DFT results

When monoclinic Al1 Ga1 Te3 in Cc, No. 9 is calculated with HSE06, the volume of the conventional unit cell (Z = 4) is 649.5 Å³ and the volume per atom is 32.47 Å³.